DFT results

According to PBE, the (001) surface of Y3In5 [Cmcm] has a γ_surf of 0.93 J m-2. According to EAM (force field), a (001)-oriented face-centered cubic Cu surface (thickness t = 16.3 Å) has a γ_surf of 1.29 J m-2. Experiment gives Cu (Fm-3m) a mean surface energy of 1.7 J/m² (approximate, solid-vapour).